Calculated properties

Task: estimate the PET-OMat-S (machine-learned potential) result for InGaAsP in No. 25.
Answer: unit cell volume 100.3 Å³, number of atoms in the cell 4 and volume per atom 25.06 Å³

Q: What does DFT-LDA give for HfAuMg$_2$ in No. 216?
A: The unit cell volume is 290.9 Å³ and the number of formula units Z is 4.

Q: What does SOGGA give for VNiSi in No. 62?
A: The volume of the conventional unit cell is 141.4 Å³ and the number of atoms in the cell is 12.

Q: What does r2SCAN+U give for MnF3 in C2/m?
A: The cell volume V is 191.8 Å³ and the number of formula units Z is 4.

Q: What does PET-OMat-S (machine-learned potential) give for fluorite-type PtIn$_2$?
A: The cell volume (Z = 4) is 270.5 Å³.

Q: What does HSE give for LaNaSeTe in R-3m?
A: The cell volume V (hexagonal axes) is 770.7 Å³, the number of atoms in the cell is 24 and the volume per atom is 32.11 Å³.

Task: estimate the SevenNet-l3i5 (machine-learned potential) result for CoPt$_2$Si$_6$ in No. 139.
Answer: unit cell volume 266.8 Å³ and number of formula units Z 2

Task: estimate the GGA-PBE result for SnGe in No. 22.
Answer: unit cell volume 574.2 Å³ and number of formula units Z 12